DFT results

We ran SevenNet-l3i5 (machine-learned potential) on CrAl12 (Im-3) and found that its volume of the conventional unit cell is 420.3 Å³ and its number of formula units Z is 2.